Computed values

Formula  Symmetry  Case  Theory  Work function Φ [eV]
AuCuSi$_{2}$Y  -  (100)-oriented film, approximately 10 Å thick  optB88-vdW  4.47
Si$_{4}$Y$_{5}$ (401)  Cmce  -  r²SCAN  3.57